Calculated properties

PBEsol+DMFT gives the (110) surface of Pt2Ni3 (I4/mmm) (5.7 Å film) an electronic heat capacity coefficient γ of 77.60 mJ/(mol K²). PBEsol+DMFT predicts that hexagonal dichromium nitride (Cr2N) (at 12 GPa) has an electronic heat capacity coefficient γ of 11.592 mJ/(mol K²). PBEsol+DMFT predicts that Bi1 La2 O2 P1 Pd2 (P4mm, No. 99) (at 2.5 GPa) has an electronic heat capacity coefficient γ of 7.976 mJ/(mol K²). PBEsol+DMFT gives Cl6 Rh1 Zn1 (R-3, No. 148) an electronic heat capacity coefficient γ of 21.312 mJ/(mol K²). PBEsol+DMFT gives Ba2 Ge1 Ni1 (R3m, No. 160) an electronic heat capacity coefficient γ of 6.432 mJ/(mol K²). PBEsol+DMFT predicts that Ba1 O8 Ru2 (C2/m, No. 12) has an electronic heat capacity coefficient γ of 40.40 mJ/(mol K²). PBEsol+DMFT gives Mn1 Ni1 Si1 (Cm, No. 8) an electronic heat capacity coefficient γ of 15.771 mJ/(mol K²). PBEsol+DMFT predicts that Mo2 N4 Ta1 W1 (P-3m1, No. 164) (at 12 GPa) has an electronic heat capacity coefficient γ of 6.736 mJ/(mol K²). PBEsol+DMFT gives Cu1 Mo2 Rh1 (P4/mmm, No. 123) an electronic heat capacity coefficient γ of 12.560 mJ/(mol K²). PBEsol+DMFT predicts that the (010) surface of TiPtSi2 (Pmn21) (5.6 Å film) has an electronic heat capacity coefficient γ of 6.896 mJ/(mol K²). PBEsol+DMFT predicts that the (1 0 0) facet of Au1 Ba1 Ni1 P1 (P4/nmm, No. 129) (5.8 Å film) has an electronic heat capacity coefficient γ of 6.740 mJ/(mol K²). PBEsol+DMFT gives CaMgTi4O8 (Amm2) an electronic heat capacity coefficient γ of 25.24 mJ/(mol K²). PBEsol+DMFT predicts that S1 Te3 Ti1 V1 (P3m1, No. 156) has an electronic heat capacity coefficient γ of 48.420 mJ/(mol K²). PBEsol+DMFT gives Ir4 Ti1 (I4/m, No. 87) an electronic heat capacity coefficient γ of 7.790 mJ/(mol K²). PBEsol+DMFT predicts that Ag2CuInS4 (I-42m) has an electronic heat capacity coefficient γ of 16.648 mJ/(mol K²). PBEsol+DMFT gives Al1 Fe1 Ni1 Ti1 (F-43m, No. 216) (+3% biaxial strain in the (001) plane) an electronic heat capacity coefficient γ of 11.780 mJ/(mol K²).